{"formula": "LiCoC2O6", "sg": "R-3", "xc": "PET-OMat-S (machine-learned potential)", "conventional cell volume (hexagonal axes, 30 atoms) [Å³]": 265.7}
{"formula": "TaCoNiAl", "sg": "F-43m", "xc": "r2SCAN", "remark": "doubtful: a missing or small moment may come from starting with too little spin, or none", "conventional cell volume (16 atoms) [Å³]": 206.7}
{"formula": "CsMnF4", "sg": "P4/mbm", "xc": "r2SCAN+rVV10", "conventional cell volume [Å³]": 198.4, "number of atoms in the cell": 12}
{"formula": "RbH2PO4", "sg": "P21/m", "xc": "r2SCAN", "conventional cell volume (16 atoms) [Å³]": 209.3}
{"formula": "ZrBeGe", "sg": "P6_3/mmc", "xc": "r2SCAN", "conventional cell volume (Z = 2) [Å³]": 90.66}
{"formula": "Cu2Ge", "sg": "P4/nmm", "xc": "PBEsol", "conventional cell volume (Z = 2) [Å³]": 80.10, "volume per atom [Å³]": 13.35}
{"formula": "RuIrNi4Si6", "sg": "Pmm2", "xc": "PBEsol", "conventional cell volume [Å³]": 143.6, "number of formula units Z": 1}
{"formula": "Mg2Sc3Cu", "sg": "P4/mmm", "xc": "r2SCAN", "conventional cell volume [Å³]": 127.9, "number of formula units Z": 1, "volume per atom [Å³]": 21.32}